{"compound": "ZnBa4O5", "space_group": "I4, No. 79", "method": "rigid-ion Morse (force field)", "remark": "doubtful: it relaxed to a cell whose proportions differ from the given one's by over 8%", "cell volume (20 atoms) [Å³]": 371.5}
{"compound": "TaGeSi", "space_group": "Pmc21, No. 26", "method": "PET-OMAD-S (machine-learned potential)", "cell volume [Å³]": 189.8, "number of atoms in the cell": 12}
{"compound": "Pd5BaP2", "space_group": "Immm, No. 71", "method": "DFT (r2SCAN)", "cell volume [Å³]": 286.6, "number of formula units Z": 2, "volume per atom [Å³]": 17.91}
{"compound": "BST50", "space_group": "P4/mmm, No. 123", "method": "DFT (PBEsol)", "remark": "doubtful: the cells may differ in a second way, such as a distortion that only some of them made, so their differences needn't come from the stated change", "cell volume [Å³]": 122.4, "number of atoms in the cell": 10}
{"compound": "Al2C", "space_group": "P-3m1, No. 164", "method": "HSE06+D3(BJ)", "cell volume [Å³]": 35.47, "number of atoms in the cell": 3}
{"compound": "CuNi4Sc", "space_group": "F-43m, No. 216", "method": "TM", "cell volume (24 atoms) [Å³]": 292.2, "volume per atom [Å³]": 12.18}
{"compound": "AsSeI", "space_group": "P21/c, No. 14", "method": "OFR2", "cell volume (Z = 4) [Å³]": 362.6}
{"compound": "ZnPt3S4O2", "space_group": "Amm2, No. 38", "method": "DFT (PBE)", "cell volume (20 atoms) [Å³]": 322.4, "volume per atom [Å³]": 16.12}
{"compound": "Ta5Sn12Se22", "space_group": "P1, No. 1", "method": "r2SCAN+rVV10", "cell volume [Å³]": 969.2, "number of formula units Z": 1, "volume per atom [Å³]": 24.85}
{"compound": "MoHf4CN4", "space_group": "I4mm, No. 107", "method": "MACE-MPA-0 (machine-learned potential)", "cell volume [Å³]": 231.1, "number of atoms in the cell": 20}
{"compound": "InVTi", "space_group": "I4mm, No. 107", "method": "DFT (PBEsol)", "cell volume (Z = 2) [Å³]": 100.2}
{"compound": "Zn7S2Se2Te3", "space_group": "R3m, No. 160", "method": "PET-OMat-S+D3(BJ) (machine-learned potential)", "cell volume (hexagonal axes, Z = 3) [Å³]": 1009, "volume per atom [Å³]": 24.03}